With r2SCAN meta-GGA, we obtain for the (0001) surface of Hf3Zr3GaSb2 (P-62m) (ending in Zr3Ga over Hf3Sb2 and, on the other side, ending in Hf3Sb2 over Zr3Ga) an average surface energy of 1.90 J m⁻² and a mean surface stress (f_xx + f_yy)/2 (tension positive) of 1.5 N/m.

With r2SCAN meta-GGA, we obtain for the (10-11) surface plane of CaCu5-type LaCu5 (terminated by a half-occupied layer of Cu over Cu and LaCu2) an E_vac − E_F of 3.84 eV.

With DFT (PBEsol), we obtain for PbGe7 (R3) a formation enthalpy of 0.17 eV/atom.

With r2SCAN meta-GGA, we obtain for ordered Zr0.75Ti0.25 (Imm2) an imaginary dielectric function ε_2 (interband only) at 0.5 eV of 49, an imaginary dielectric function ε_2 (interband only) at 0.75 eV of 58, an imaginary dielectric function ε_2 (interband only) at 1 eV of 45, an imaginary dielectric function ε_2 (interband only) at 1.25 eV of 45, an imaginary dielectric function ε_2 (interband only) at 1.5 eV of 36 and an imaginary dielectric function ε_2 (interband only) at 2 eV of 30.

Calculations on P63/mmc Zr(10-10) on I4/mcm Mo5Ge3(100) with r2SCAN+rVV10 yield a work of separation per unit area of 3.34 J m⁻², a smallest cross-interface atomic separation of 2.46 Å and a work function of Zr minus that of Mo5Ge3 of -0.392 eV.

Calculations on ordered AlAs0.25P0.75 (Pmm2) with r2SCAN meta-GGA yield a formation enthalpy of -0.72 eV/atom.

With BEEF-vdW, we obtain for Mn2CoSb (F-43m) a density of states N(E) averaged over approximately E_F ± 0.4 eV of 0.818 states/eV per atom, a spin polarization near the Fermi level of 75.95 % and a largest on-site spin moment of 3.097 Bohr magnetons.

With DFT (PBEsol), we obtain for a (001) slab of RuNiSi (roughly 10 angstroms thick, using the ordered phase's crystallographic axes) a lattice parameter a of 3.712 Å, a lattice constant b of 5.460 Å, an average distance from each atom to its closest neighbor of 2.318 Å and a z_max − z_min of the atomic positions of 9.395 Å.